PET-MAD-S 1.6 (machine-learned potential) gives MgLiSn (F-43m) a cell volume (Z = 4) of 264.6 Å³.